## CdAl4Sb4S [No. 160], 300 K
r2SCAN+rVV10 results
lattice thermal conductivity within one 100 nm grain (a): 7.9 W/(m K)
lattice thermal conductivity within one 100 nm grain (b): 7.9 W/(m K)
lattice thermal conductivity within one 100 nm grain (c): 2.4 W/(m K)

## GdBiO4 [No. 14], 300 K
r2SCAN results
lattice thermal conductivity within one 100 nm grain (a): 1.6 W/(m K)
lattice thermal conductivity within one 100 nm grain (b): 2.5 W/(m K)
lattice thermal conductivity within one 100 nm grain (c): 2.5 W/(m K)

## CaCuO2 [No. 65], 600 K
r2SCAN results
lattice thermal conductivity within one 100 nm grain (a): 3.1 W/(m K)
lattice thermal conductivity within one 100 nm grain (b): 3.4 W/(m K)
lattice thermal conductivity within one 100 nm grain (c): 3.1 W/(m K)

## Ti2Pd2GaBi [No. 122], 300 K
r2SCAN results
lattice thermal conductivity within one 100 nm grain (a): 3.5 W/(m K)
lattice thermal conductivity within one 100 nm grain (b): 3.5 W/(m K)
lattice thermal conductivity within one 100 nm grain (c): 3.4 W/(m K)

## K6MnS4 [No. 186], 300 K
r2SCAN+rVV10 results
lattice thermal conductivity within one 100 nm grain (a): 1.0 W/(m K)
lattice thermal conductivity within one 100 nm grain (b): 1.0 W/(m K)
lattice thermal conductivity within one 100 nm grain (c): 1.1 W/(m K)

## manganese selenophosphate [No. 12], 300 K
r2SCAN+rVV10 results
lattice thermal conductivity within one 100 nm grain (a): 3.1 W/(m K)
lattice thermal conductivity within one 100 nm grain (b): 3.0 W/(m K)
lattice thermal conductivity within one 100 nm grain (c): 0.87 W/(m K)

## pentastrontium chloride tris(phosphate) [No. 176], 300 K
r2SCAN results
lattice thermal conductivity within one 100 nm grain (a): 1.0 W/(m K)
lattice thermal conductivity within one 100 nm grain (b): 1.0 W/(m K)
lattice thermal conductivity within one 100 nm grain (c): 1.2 W/(m K)

## Sr3P2S8 [No. 167], 300 K
r2SCAN+rVV10 results
lattice thermal conductivity within one 100 nm grain (a): 0.58 W/(m K)
lattice thermal conductivity within one 100 nm grain (b): 0.58 W/(m K)
lattice thermal conductivity within one 100 nm grain (c): 0.82 W/(m K)

## β-trimagnesium diarsenide, 300 K
r2SCAN results
lattice thermal conductivity within one 100 nm grain (a): 1.6 W/(m K)
lattice thermal conductivity within one 100 nm grain (b): 1.6 W/(m K)
lattice thermal conductivity within one 100 nm grain (c): 1.7 W/(m K)

## Ra2MnCl6 [No. 14], 300 K
r2SCAN+U+rVV10 results
lattice thermal conductivity within one 100 nm grain (a): 0.58 W/(m K)
lattice thermal conductivity within one 100 nm grain (b): 0.53 W/(m K)
lattice thermal conductivity within one 100 nm grain (c): 0.67 W/(m K)

## Gd2SnS5 [Pbam], at 600 K
r2SCAN results
lattice thermal conductivity within one 100 nm grain (a): 1.1 W/(m K)
lattice thermal conductivity within one 100 nm grain (b): 1.4 W/(m K)
lattice thermal conductivity within one 100 nm grain (c): 1.9 W/(m K)

## γ-eucryptite (LiAlSiO4), 600 K
r2SCAN results
lattice thermal conductivity within one 100 nm grain (a): 3.0 W/(m K)
lattice thermal conductivity within one 100 nm grain (b): 3.9 W/(m K)
lattice thermal conductivity within one 100 nm grain (c): 3.1 W/(m K)

## chalcocyanite (copper sulphate), 300 K
r2SCAN results
lattice thermal conductivity within one 100 nm grain (a): 2.4 W/(m K)
lattice thermal conductivity within one 100 nm grain (b): 2.2 W/(m K)
lattice thermal conductivity within one 100 nm grain (c): 1.6 W/(m K)

## ZnInGaSe2S2 [C2], at 600 K
r2SCAN results
lattice thermal conductivity within one 100 nm grain (a): 1.9 W/(m K)
lattice thermal conductivity within one 100 nm grain (b): 2.6 W/(m K)
lattice thermal conductivity within one 100 nm grain (c): 2.0 W/(m K)

## CuGa3P2Se2 [No. 115], 300 K
r2SCAN results
lattice thermal conductivity within one 100 nm grain (a): 5.9 W/(m K)
lattice thermal conductivity within one 100 nm grain (b): 5.9 W/(m K)
lattice thermal conductivity within one 100 nm grain (c): 2.3 W/(m K)

## Ba2CaUO6 [P21/c], at 300 K
r2SCAN results
lattice thermal conductivity within one 100 nm grain (a): 1.4 W/(m K)
lattice thermal conductivity within one 100 nm grain (b): 1.4 W/(m K)
lattice thermal conductivity within one 100 nm grain (c): 1.3 W/(m K)

## CrAsSe3 [Pnma], at 300 K
r2SCAN+rVV10 results
lattice thermal conductivity within one 100 nm grain (a): 1.0 W/(m K)
lattice thermal conductivity within one 100 nm grain (b): 5.6 W/(m K)
lattice thermal conductivity within one 100 nm grain (c): 0.51 W/(m K)

## manganous sulfite [No. 148], 300 K
r2SCAN+U results
lattice thermal conductivity within one 100 nm grain (a): 1.9 W/(m K)
lattice thermal conductivity within one 100 nm grain (b): 1.9 W/(m K)
lattice thermal conductivity within one 100 nm grain (c): 2.2 W/(m K)

## RbLuBeF6 [P21/m], at 600 K
r2SCAN results
lattice thermal conductivity within one 100 nm grain (a): 1.1 W/(m K)
lattice thermal conductivity within one 100 nm grain (b): 1.5 W/(m K)
lattice thermal conductivity within one 100 nm grain (c): 1.1 W/(m K)

## sodium cadmium orthophosphate [No. 62], 600 K
r2SCAN results
lattice thermal conductivity within one 100 nm grain (a): 1.2 W/(m K)
lattice thermal conductivity within one 100 nm grain (b): 1.6 W/(m K)
lattice thermal conductivity within one 100 nm grain (c): 1.4 W/(m K)

## Cd4Se3S [No. 31], 300 K
r2SCAN+rVV10 results
lattice thermal conductivity within one 100 nm grain (a): 2.1 W/(m K)
lattice thermal conductivity within one 100 nm grain (b): 2.1 W/(m K)
lattice thermal conductivity within one 100 nm grain (c): 2.3 W/(m K)

## Ag2CoCr2S6 [No. 12], 300 K
r2SCAN results
remark: metallic, and in good metals electrons carry most of the heat; the lattice part leaves out scattering by electrons, so may be too high
lattice thermal conductivity within one 100 nm grain (a): 4.8 W/(m K)
lattice thermal conductivity within one 100 nm grain (b): 4.6 W/(m K)
lattice thermal conductivity within one 100 nm grain (c): 4.3 W/(m K)

## LiGaGeO4 [No. 148], 600 K
r2SCAN results
lattice thermal conductivity within one 100 nm grain (a): 2.2 W/(m K)
lattice thermal conductivity within one 100 nm grain (b): 2.2 W/(m K)
lattice thermal conductivity within one 100 nm grain (c): 3.0 W/(m K)

## Sr2PtH6 [No. 64], 300 K
r2SCAN results
lattice thermal conductivity within one 100 nm grain (a): 1.5 W/(m K)
lattice thermal conductivity within one 100 nm grain (b): 1.9 W/(m K)
lattice thermal conductivity within one 100 nm grain (c): 2.0 W/(m K)